DFT results

WMo₃S₈ (Cm), nanosheet, 1 layer thick; r2SCAN+D3(BJ); cleavage energy 0.4 J/m2
lead tetrafluoride (I4/mmm), nanosheet, 3L; DFT-LDA; cleavage energy 0.5 J/m2
BiSbSeTe2 (R3m), sheet, 2 layers; SevenNet-0+D3(BJ) (machine-learned potential); cleavage energy 0.5 J/m2
2H-molybdenum ditelluride, nanosheet, 3L; rev-vdW-DF2; cleavage energy 0.4 J/m2
orthorhombic arsenic, nanosheet, 1 layer thick; rev-vdW-DF2; cleavage energy 0.5 J/m2
Bi4SSe5 (Pm), sheet, 2 layers; PET-OMat-S+D3(BJ) (machine-learned potential); cleavage energy 0.4 J/m2
rhombohedral molybdenum disulphide, nanosheet, 1 layer thick; r2SCAN+D3(BJ); cleavage energy 0.4 J/m2
SnBiSbSe₄ (R3m), nanosheet, 1 layer thick; DFT-LDA; cleavage energy 0.3 J/m2
ZrSnS₂Se₂ (Pm), nanosheet, 2L; PBE+D3(BJ); cleavage energy 0.4 J/m2
InGaS₂ (R3m), nanosheet, 4L; PBE+D3(BJ); cleavage energy 0.3 J/m2
yttrium oxyiodide (P4/nmm), nanosheet, 3L; PBE+D3(BJ); cleavage energy 0.3 J/m2
antimony sulfide (R-3m), nanosheet, 3L; rev-vdW-DF2; cleavage energy 0.3 J/m2
antimony(III) telluride (R-3m), nanosheet, 1 layer thick; PBE+D3(BJ); cleavage energy 0.5 J/m2
BiInI₂Br₄ (P1), nanosheet, 3L; rVV10; cleavage energy 0.2 J/m2
WSSe (P-3m1), nanosheet, 2L; PET-OMat-S+D3(BJ) (machine-learned potential); cleavage energy 0.6 J/m2
antimony triselenide (Pnma), nanosheet, 1 layer thick; PET-OMat-S+D3(BJ) (machine-learned potential); cleavage energy 0.5 J/m2